- Ge3Sn4Si (Cm): GFN1-xTB (tight binding) unit cell volume 467.5 Å³, number of formula units Z 2, volume per atom 29.22 Å³
- ScAuS2 (R-3m): DFT (PBE) unit cell volume (hexagonal axes, Z = 3) 278.3 Å³
- BiPb2Zn2AsSb2 (P1): PET-MAD-S 1.6 (machine-learned potential) unit cell volume (Z = 1) 254.8 Å³
- AgRb2PS4 (P-1): DFT (r2SCAN) unit cell volume 442.9 Å³, number of atoms in the cell 16
- Sn3Hg4PbLi8Te16 (P-4m2): r2SCAN+rVV10 unit cell volume (32 atoms) 1038 Å³
- YScAg2 (Fm-3m): DFT-LDA unit cell volume (16 atoms) 326.5 Å³
- SnTi2C MAX phase: r2SCAN, at 300 K with vibrations unit cell volume (8 atoms) 120.3 Å³, volume per atom 15.04 Å³
- Hg4ZnMgSe4Te2 (Cm): r2SCAN+D3(BJ)-ATM+SOC unit cell volume (24 atoms) 696.9 Å³
- YScN2 (P4/mmm): DFT (PBE) unit cell volume 52.95 Å³, number of formula units Z 1, volume per atom 13.24 Å³
- YTlNi2F8 (I422): PBE+U unit cell volume 363.6 Å³, number of formula units Z 2
- Ga3NiSr (I4mm): DFT-LDA unit cell volume (10 atoms) 180.8 Å³
- ordered Ge0.375Si0.625 (Cm): DFT-LDA unit cell volume 332.4 Å³, number of atoms in the cell 16